When MnNiCl₄ (Cmmm, #65) is calculated with vdW-DF-C09 (remark: another spin order may be lower), the net magnetic moment per formula unit is 3.0 μB. When CsKMnFe4O9 (Cmcm) is calculated with r2SCAN+U, the net magnetic moment per formula unit is 0.00 μB. When Ba₂Cd₁₇ (R-3m, #166) is calculated with r²SCAN, the net magnetic moment per formula unit is 0.00 μB. When Mn5Fe5Si2C2 (Cmcm) is calculated with PBE, the net magnetic moment per formula unit is 14.69 μB.